First-principles data

## olivine-type calcium thiosilicate (Ca2SiS4)
first-order quasi-harmonic phonons in HSE06 (with r2SCAN's k-mesh correction) results
coefficient of linear thermal expansion α_L at 300 K, averaged over directions (HSE06 hybrid functional): 9.6 10⁻⁶/K
mean α_L (HSE06, 300–1000 K): 10.4 10⁻⁶/K
average Grüneisen parameter at 300 K (HSE06): 0.85
HSE06 thermal pressure coefficient at 300 K: 1.23 MPa/K
Reuss bound on the bulk modulus at 300 K calculated with the HSE06 hybrid functional: 41.9 GPa
HSE06 isobaric heat capacity at 300 K: 154.0 J/(mol K)

## rhombohedral Ti3NiS6 [R-3]
r2SCAN meta-GGA results
vibrational entropy at 50 K: 14 J/(mol K)
vibrational entropy at 100 K: 62 J/(mol K)
vibrational entropy at 200 K: 171 J/(mol K)
vibrational entropy at 298 K: 255 J/(mol K)
vibrational entropy at 600 K: 419 J/(mol K)
vibrational entropy at 1000 K: 544 J/(mol K)

## tetragonal Ni5Ru4 [I4/mmm]
PBEsol+DMFT results
Sommerfeld coefficient γ: 45.045 mJ/(mol K²)

## FeIr3 [Pm-3m], +1.6% uniaxial strain along [001], other dimensions held
PBEsol+DMFT results
Sommerfeld coefficient γ: 15.676 mJ/(mol K²)

## NpS3 [P21/m]
r2SCAN+rVV10 results
hull distance: 0.0 meV atom⁻¹
cohesion energy: 4.96 eV/atom
N(E_F): 0.04 per eV per atom
bare linear specific-heat coefficient γ_b: 0.40 mJ/(mol K²)
mass per unit volume: 5.84 g/cc
DFT+SOC formation energy: -1.406 eV/atom

## cubic InTi3 [Pm-3m]
r2SCAN meta-GGA results
hull distance: 0.0 meV atom⁻¹
cohesion energy: 4.31 eV/atom
N(E_F): 0.58 per eV per atom
bare linear specific-heat coefficient γ_b: 5.44 mJ/(mol K²)
mass per unit volume: 5.74 g/cc

## hexagonal GaZnEr [P6_3/mmc]
r2SCAN meta-GGA results
hull distance: 33 meV atom⁻¹
N(E_F): 0.37 per eV per atom
bare linear specific-heat coefficient γ_b: 2.64 mJ/(mol K²)
mass per unit volume: 8.64 g/cc

## orthorhombic IrUGe2 [Immm]
r2SCAN meta-GGA results
hull distance: 0.0 meV atom⁻¹
cohesion energy: 5.73 eV/atom
N(E_F): 0.60 per eV per atom
bare linear specific-heat coefficient γ_b: 5.68 mJ/(mol K²)
mass per unit volume: 12.4 g/cc
DFT+SOC formation energy: -0.640 eV/atom

## monoclinic Mg(NO3)2·2H2O [P2_1/c]
r2SCAN+rVV10 results
vibrational entropy at 50 K: 16 J/(mol K)
vibrational entropy at 100 K: 61 J/(mol K)
vibrational entropy at 200 K: 153 J/(mol K)
vibrational entropy at 298 K: 226 J/(mol K)
vibrational entropy at 600 K: 399 J/(mol K)
vibrational entropy at 1000 K: 550 J/(mol K)

## tetragonal silver orthosilicate (Ag4SiO4) [P4_2/n]
r2SCAN meta-GGA results
isochoric molar heat capacity at 50 K: 71.1 J/(mol K)
isochoric molar heat capacity at 100 K: 107.1 J/(mol K)
isochoric molar heat capacity at 200 K: 152.1 J/(mol K)
isochoric molar heat capacity at 298 K: 177.3 J/(mol K)
isochoric molar heat capacity at 600 K: 207.9 J/(mol K)
isochoric molar heat capacity at 1000 K: 217.8 J/(mol K)

## cubic Cr4AlNiS8 [F-43m]
r2SCAN meta-GGA results
isochoric molar heat capacity at 50 K: 39 J/(mol K)
isochoric molar heat capacity at 100 K: 136 J/(mol K)
isochoric molar heat capacity at 200 K: 258 J/(mol K)
isochoric molar heat capacity at 298 K: 302 J/(mol K)
isochoric molar heat capacity at 600 K: 336 J/(mol K)
isochoric molar heat capacity at 1000 K: 344 J/(mol K)

## orthorhombic Ag7Pd5Sr [Imm2]
r2SCAN meta-GGA results
hull distance: 23 meV atom⁻¹
cohesion energy: 3.45 eV/atom
N(E_F): 0.32 per eV per atom
bare linear specific-heat coefficient γ_b: 10.0 mJ/(mol K²)
mass per unit volume: 9.71 g/cc

## hexagonal Al2Co [P-62m]
PBEsol+DMFT results
Sommerfeld coefficient γ: 2.877 mJ/(mol K²)

## tetragonal WZr2N2 [P4/nmm]
r2SCAN, harmonic results
high-to-low edge ratio of the lowest-lying vibrational band gap at the r2SCAN level (1 if no gap opens): 1.64
zero-point energy (r2SCAN): 58.4 meV atom⁻¹
r2SCAN vibrational entropy at 298 K: 105.5 J/(mol K)

## orthorhombic Zr2NbCN2 [Imm2]
PBEsol+DMFT results
Sommerfeld coefficient γ: 4.956 mJ/(mol K²)

## orthorhombic Zn5Pt3Y2 [Cmc2_1]
r2SCAN meta-GGA results
hull distance: 43 meV atom⁻¹
cohesion energy: 4.04 eV/atom
N(E_F): 0.40 per eV per atom
bare linear specific-heat coefficient γ_b: 9.5 mJ/(mol K²)
mass per unit volume: 10.16 g/cc
DFT+SOC formation energy: -0.756 eV/atom

## orthorhombic Ni3MoTi4 [Pmmm]
r2SCAN meta-GGA results
hull distance: 40 meV atom⁻¹
cohesion energy: 5.09 eV/atom
N(E_F): 0.94 per eV per atom
bare linear specific-heat coefficient γ_b: 17.76 mJ/(mol K²)
mass per unit volume: 6.91 g/cc

## tetragonal SnZnLi2S4 [I-42m]
PET-OMAD-S (machine-learned potential) results
lowest zone-centre optic mode frequency (negative when imaginary): 88.43 cm-1
average linear CTE at 300 K: 10.86 10⁻⁶/K
mean Gruneisen parameter ⟨γ⟩ (300 K): 0.808
C_p at 300 K: 176.16 J/(mol K)
standard entropy at 298.15 K: 219.84 J/(mol K)

## CrHfSe4 [P2/m]
r2SCAN+rVV10 results
hull distance: 60 meV atom⁻¹
cohesion energy: 4.61 eV/atom
N(E_F): 0.42 per eV per atom
bare linear specific-heat coefficient γ_b: 5.94 mJ/(mol K²)
mass per unit volume: 6.68 g/cc
DFT+SOC formation energy: -1.067 eV/atom

## CsCl-type InPd
r2SCAN meta-GGA results
average linear CTE at 300 K: 18.89 10⁻⁶/K
mean Gruneisen parameter ⟨γ⟩ (300 K): 3.265
C_p at 300 K: 51.90 J/(mol K)
standard entropy at 298.15 K: 89.10 J/(mol K)

## cubic ZrLa3O [Pm-3m]
a learned potential, harmonic, at constant volume, without any electrons' part, on a structure that the potential relaxed and DFT didn't results
lattice specific heat C_v at 298 K (harmonic phonons, ML potential): 118.0 J/(mol K)

## monoclinic AlMn6CaGe5 [Cm]
r2SCAN meta-GGA results
hull distance: 96 meV atom⁻¹
cohesion energy: 3.64 eV/atom
N(E_F): 0.40 per eV per atom
bare linear specific-heat coefficient γ_b: 12.1 mJ/(mol K²)
mass per unit volume: 6.13 g/cc

## Ca3ZnGe2 [Pnma]
r2SCAN meta-GGA results
hull distance: 35 meV atom⁻¹
cohesion energy: 3.22 eV/atom
N(E_F): 0.27 per eV per atom
bare linear specific-heat coefficient γ_b: 3.84 mJ/(mol K²)
mass per unit volume: 3.61 g/cc

## hexagonal Al3Pd2Hf3 [P-62m]
PBEsol+DMFT results
Sommerfeld coefficient γ: 11.784 mJ/(mol K²)